Crystal & Space group & Method & Surface HSE06-calculated ionization energy (IE) [eV] & Depth of the HSE06 conduction band edge below the vacuum level at the most stable surface [eV] \\
\hline
Li2PbGeS4 (101) surface & #121 & HSE06, as a correction to r2SCAN+rVV10 & 5.82 & 2.76 \\